Simulation summary

cubic MgZnIn₂F₆ (Fm3̄m, #225) by hybrid DFT (HSE06) → calculated minimum direct band gap 3.61 eV, calculated fundamental gap including spin–orbit effects 3.59 eV
orthorhombic YMoO₃ (Pnma, #62) by hybrid DFT (HSE06) → calculated minimum direct band gap 2.70 eV, ρ 6.40 g/cm^3
monoclinic YbSnBr₄ (P2/m, #10) by r²SCAN+rVV10 → calculated minimum direct band gap 0.34 eV, calculated fundamental gap including spin–orbit effects 0.08 eV
CaLaPuN3 (P21/m) by hybrid DFT (HSE06) → calculated minimum direct band gap 1.31 eV